First-principles data

Calculations on amorphous Ta-N (23 at.% N, balance Ta) with DFT-r2SCAN (remark: a learned potential made the glass; some cells are partly ordered; this method failed its lab check) yield a total thermal conductivity k (100 K) of 1.70 W m-1 K-1, a total thermal conductivity k (150 K) of 2.39 W m-1 K-1, a total thermal conductivity k (200 K) of 3.04 W m-1 K-1, a total thermal conductivity k (250 K) of 3.69 W m-1 K-1, a total thermal conductivity k (400 K) of 5.62 W m-1 K-1 and a total thermal conductivity k (500 K) of 6.90 W m-1 K-1.

Calculations on amorphous Zr65N35 with DFT-r2SCAN (remark: a learned potential made the glass; some cells are partly ordered; this method failed its lab check) yield a total thermal conductivity k (100 K) of 1.37 W m-1 K-1, a total thermal conductivity k (150 K) of 1.93 W m-1 K-1, a total thermal conductivity k (200 K) of 2.43 W m-1 K-1, a total thermal conductivity k (250 K) of 2.92 W m-1 K-1, a total thermal conductivity k (400 K) of 4.37 W m-1 K-1 and a total thermal conductivity k (500 K) of 5.37 W m-1 K-1.

Calculations on amorphous W-Al (29 at.% Al, balance W) with DFT-r2SCAN (remark: a learned potential made the glass; some cells are partly ordered; this method failed its lab check) yield a total thermal conductivity k (600 K) of 9.03 W m-1 K-1.

With DFT-r2SCAN, we obtain for amorphous Mo-W (43 at.% W, balance Mo) (remark: a learned potential made the glass; some cells are partly ordered; this method failed its lab check) a total thermal conductivity k (100 K) of 2.65 W m-1 K-1, a total thermal conductivity k (150 K) of 3.80 W m-1 K-1, a total thermal conductivity k (200 K) of 4.92 W m-1 K-1, a total thermal conductivity k (250 K) of 6.02 W m-1 K-1, a total thermal conductivity k (400 K) of 9.33 W m-1 K-1 and a total thermal conductivity k (500 K) of 11.6 W m-1 K-1.

With DFT-r2SCAN, we obtain for amorphous Ti-Zr-B-Si (27 at.% Zr, 20 at.% B and 16 at.% Si, balance Ti) (remark: a learned potential made the glass; this method failed its lab check) a total thermal conductivity k (100 K) of 1.58 W m-1 K-1, a total thermal conductivity k (150 K) of 2.23 W m-1 K-1, a total thermal conductivity k (200 K) of 2.84 W m-1 K-1, a total thermal conductivity k (250 K) of 3.43 W m-1 K-1, a total thermal conductivity k (400 K) of 5.18 W m-1 K-1 and a total thermal conductivity k (500 K) of 6.38 W m-1 K-1.

Calculations on amorphous Cu-B-P (22 at.% B and 22 at.% P, balance Cu) with DFT-r2SCAN (remark: a learned potential made the glass; this method failed its lab check) yield a total thermal conductivity k (100 K) of 1.18 W m-1 K-1, a total thermal conductivity k (150 K) of 1.66 W m-1 K-1, a total thermal conductivity k (200 K) of 2.11 W m-1 K-1, a total thermal conductivity k (250 K) of 2.56 W m-1 K-1, a total thermal conductivity k (400 K) of 3.85 W m-1 K-1 and a total thermal conductivity k (500 K) of 4.67 W m-1 K-1.